First-principles data

At the r²SCAN shifted to the HSE06 gap level, RbAsP2O8 [P-3] shows a refractive index at long wavelengths of 1.63, an electronic permittivity of 2.66, a refractive index at 589 nm of 1.65, a birefringence at long wavelengths of 0.042, a birefringence at 589 nm of 0.047 and a Abbe number of 57.
According to DFT (r2SCAN), 193Ir Mössbauer spectroscopy of NiIrZnIn [F$\bar{4}$3m, No. 216] has an isomer shift against Ir metal (Ir) of -0.69 mm/s and a quadrupole splitting (Ir) of 0.00 mm/s.
At the HSE06 with spin–orbit coupling level, p-type transport in 3R-Lu$_{2}$CCl$_{2}$ shows a Seebeck coefficient at 600 K (doping 1e+18 per cm³) of 816 μV/K, a Seebeck coefficient at 600 K (doping 1e+19 per cm³) of 617 μV/K, a Seebeck coefficient at 600 K (doping 1e+20 per cm³) of 420 μV/K and a Seebeck coefficient at 600 K (doping 1e+21 per cm³) of 230 μV/K.
According to Boltzmann equation in r²SCAN+rVV10, BaSi2-type BaGe$_{2}$ (temperature: 300) has a mean lattice thermal conductivity in r2SCAN with dispersion forces at 300 K of 1.16 W/(m K), a lattice thermal conductivity in its worst direction at 300 K by the Boltzmann equation in r2SCAN of 1.02 W/(m K), a ratio of the best direction's lattice thermal conductivity to the worst's at 300 K by the Boltzmann equation in r2SCAN of 1.27, a mean width of the phonons, as a share of their frequency, at 300 K by the Boltzmann equation in r2SCAN of 1.88 % and a share of the lattice thermal conductivity that is tunnelling between modes at 300 K by the Boltzmann equation in r2SCAN of 9.39 %.
At the DFT (r2SCAN) level, BaCu2CoSe4 [Ama2] shows a site moments (Cu) of -0.10 μB and a site moments (Co) of 2.02 μB.
At the DFT (r2SCAN) level, Sc$_{2}$CrRu$_{3}$ [P6$_{3}$/mmc, No. 194] shows a reflectance (450 nm) of 60 %, a reflectance (550 nm) of 62 %, a reflectance (633 nm) of 65 % and a reflectance (650 nm) of 65 %.
At the DFT (r2SCAN) level, V$_{11}$ReSi$_{4}$ [P$\bar{4}$2m, No. 111] shows an energy of formation of -0.55 eV per atom.
At the r²SCAN+rVV10 with HSE06 band edges level, N on Se's site in Cd4TeSe3 [R3m] (site 3a at 0 0 0.06, in the growth that favours it most) shows a formation energy with Fermi level in mid gap of 2.76 eV.
According to DFT (r2SCAN), Sc$_{4}$GeS$_{3}$ [Cmmm, No. 65] has a volume of 18.6 Å³ per atom.
According to hybrid DFT (HSE06), Ti substituting for Ga in wurtzite GaAs [P63mc] (1 in 24) has a calculated gap between filled and empty levels of 1.542 eV, a net spin moment of the cell of 1 μB and a largest spin moment on one atom of 0.867 μB.
According to r²SCAN with spin–orbit coupling, La$_{2}$CoPdN [P4/mmm, No. 123] has an orbital moments (spins along c, Co) of 0.076 μB and an orbital moments (spins along a, Co) of 0.061 μB.
At the DFT (r2SCAN) level, TiRhPtZn [F$\bar{4}$3m, No. 216] shows a calculated band gap with spin-orbit coupling of 0.00 eV.
According to DFT (r2SCAN), Sr$_{6}$Y$_{2}$Al$_{4}$O$_{15}$ [C2, No. 5] (at a temperature of 300 K) has a cubic forces at classical thermal displacements percent of harmonic of 15, a four phonon percent of heat carrying phonons scattering of 24 and a tunnelling percent of conductivity of 57.
At the DFT (r2SCAN) level, Co8FeS8 [Fm-3m] shows a unscreened plasma energy of free electrons of 2.23 eV, a lowest plasmon of 4.69 eV, a width of clear window above plasmon of 0.00 eV, a sunlight absorbed by an opaque piece of 43 %, a daylight through a 10 nm film of 12 % and a mean interband ε2 from 800 to 2500 nm of 29.
According to r²SCAN+rVV10 with dielectric-dependent hybrid r²SCAN band edges, cubic GaSb(100) on tetragonal InGaSb$_{2}$(001) [zincblende (100)], coincidence cell 4 (remark: not checked against measurements) has a valence offset (film less substrate) of -0.11 eV and a conduction offset (film less substrate) of 0.41 eV.
At the r²SCAN+rVV10 with HSE06 band edges level, scheelite ZrGeO$_{4}$(001) on rhombohedral NiTiO$_{3}$(10$\bar{1}$1) shows a valence offset (film less substrate) of -0.98 eV and a conduction offset (film less substrate) of 0.68 eV.
At the r²SCAN+rVV10 level, CoNi$_{2}$Zn$_{2}$P$_{2}$S$_{2}$ [P1, No. 1] shows a density of 5.30 g/cm³, an energy above competing phases of 92 meV/atom, a cohesive energy of 4.13 eV/atom and a states at Fermi level of 0.29 per eV per atom.
According to r²SCAN+U, CaNi$_{2}$O$_{4}$ [P$\bar{1}$, No. 2] has a mean electron mass of 1.60 electron masses.
At the DFT (r2SCAN) level, Zr$_{10}$CrSb$_{4}$As [I422, No. 97] shows an electrons per atom (filled shells, Sb 5p) of 3.6, a band centre from the Fermi level (filled shells, Sb 5p) of -3.67 eV, an electrons per atom (filled shells, As 4s) of 1.5, a band centre from the Fermi level (filled shells, As 4s) of -12.04 eV, an electrons per atom (filled shells, As 4p) of 3.7 and a band centre from the Fermi level (filled shells, As 4p) of -4.28 eV.
At the r²SCAN shifted to the HSE06 gap level, AcAuAsH [P3m1] shows a refractive index at 589 nm (across c) of 3.84 and a refractive index at 589 nm (along c) of 3.74.
At the optPBE-vdW level, rhombohedral KNbO3 [R3m] (+0.75% shear strain between [11-20] and [1-100]) shows an energy relative to the unstrained cell of 0.157 meV/atom and a shear stress of 0.534 GPa.
According to PET-OMat-S (machine-learned potential), ordered MoS$_{0.5}$Se$_{1.5}$ [P$\bar{1}$, No. 2] (remark: doubtful: it includes the strain energy of another functional's geometry) has an energy of formation of -0.60 eV per atom.
According to DFT (r2SCAN), Ni8Si2As [C2/m] has a states at the Fermi level per eV per atom of its element (Ni 3d) of 0.60, a states at the Fermi level per eV per atom of its element (Si 3p) of 0.28, a states at the Fermi level per eV per atom of its element (As 4s) of 0.057 and a states at the Fermi level per eV per atom of its element (As 4p) of 0.32.
At the DFT (r2SCAN) level, CaCoGa4 [Pmma] shows a plasma frequency of 3.63 eV, a rms Fermi velocity of 5.67 ×10⁵ m/s, a resistivity times mean free path of 22.7 ×10⁻¹⁶ Ω m², a lowest plasma frequency of 3.09 eV, a highest plasma frequency of 4.30 eV and a resistivity times mean free path along best axis of 16.0 ×10⁻¹⁶ Ω m².